Calculated properties

- GeO₂ (space group C222₁): r²SCAN germanium 4s occupation number per atom 0.5, centre of gravity of the occupied Ge 4s states with respect to the top of the valence band -7.33 eV, germanium 4p occupation number per atom 0.9, centre of gravity of the occupied Ge 4p states with respect to the top of the valence band -3.78 eV, oxygen 2p occupation number per atom 5.0, centre of gravity of the occupied O 2p states with respect to the top of the valence band -1.89 eV
- ordered Sr₀.₅Ca₀.₅Al (space group Cmcm): r²SCAN aluminum 3p occupation number per atom 2.9, occupied Al 3p band centre relative to EF -2.11 eV